{"compound": "BiGa3O6", "space_group": "P63/mmc", "method": "r²SCAN+rVV10", "unit-cell volume [Å³]": 207.2, "number of atoms in the cell": 20, "volume per atom [Å³]": 10.36}
{"compound": "Lu3NbO7", "space_group": "P-1", "method": "r²SCAN", "unit-cell volume [Å³]": 279.0, "number of atoms in the cell": 22}